Calculated properties

| Formula | Symmetry | Case | Method | ⟨δ⟩ relative to CaSnO₃ or SnO₂ [mm/s] |
|---|---|---|---|---|
| La₂FeSn₄ | Amm2 | recoil-free γ-ray resonance absorption by tin-119 | r2SCAN | 2.05 |
| Sn₅Sb | P6/mmm | recoil-free γ-ray resonance absorption by tin-119 | r2SCAN | 2.63 |
| PdPt₁₂Sn₃ | P4/mmm | recoil-free γ-ray resonance absorption by tin-119 | r2SCAN | 1.32 |
| Y3Sn5Bi2 | Cmmm | 119Sn Mössbauer spectrum | r²SCAN+rVV10 | 2.34 |
| Zr₃Cu₄Sn₄ | Immm | recoil-free γ-ray resonance absorption by tin-119 | r2SCAN | 1.56 |
| Ca₂MgPd₄Sn₃ | P4̄m2 | recoil-free γ-ray resonance absorption by tin-119 | r2SCAN | 1.76 |
| La₂AgSn₈ | P4/mmm | recoil-free γ-ray resonance absorption by tin-119 | r2SCAN | 2.57 |
| La₂RhSn₆ | Amm2 | recoil-free γ-ray resonance absorption by tin-119 | r2SCAN | 2.06 |
| CaInSn₄ | Cmmm | recoil-free γ-ray resonance absorption by tin-119 | r2SCAN | 2.63 |
| SrNiAuSn₂ | P4/nmm | recoil-free γ-ray resonance absorption by tin-119 | r2SCAN | 1.87 |
| ZrTiCu₂Sn₄ | P4mm | recoil-free γ-ray resonance absorption by tin-119 | r2SCAN | 1.87 |
| Ba2Pd3Sn4Bi | P-4m2 | 119Sn Mössbauer spectrum | r2SCAN | 2.11 |